DFT results

r2SCAN meta-GGA gives Heusler Ni2MnSb [Fm-3m] a density of 8.91 g/cm³, an energy above competing phases of 109 meV/atom, a cohesive energy of 3.96 eV/atom and a states at Fermi level of 0.51 per eV per atom.
r2SCAN meta-GGA predicts that SrLa2Nb2WO12 [C2/c] has a density of 5.98 g/cm³, an energy above competing phases of 22 meV/atom and a cohesive energy of 6.81 eV/atom.
r2SCAN meta-GGA gives La4Co3RhGe4 [P-42m] a density of 7.30 g/cm³, an energy above competing phases of 54 meV/atom, a cohesive energy of 4.92 eV/atom and a states at Fermi level of 0.48 per eV per atom.
r2SCAN+rVV10 predicts that Ga2TiO5 [Cmcm] has a density of 5.04 g/cm³, an energy above competing phases of 48 meV/atom and a cohesive energy of 5.71 eV/atom.